{"compound": "Ni3RhTa2", "space_group": "R-3m, no. 166", "method": "HSE06", "bulk modulus B [GPa]": 247}
{"compound": "zinc-blende BP", "space_group": "F-43m", "method": "PET-OMat, Reuss's bound at 300 K, on a structure that the potential relaxed and DFT didn't", "bulk modulus B [GPa]": 147, "measured": "bulk modulus 172 GPa"}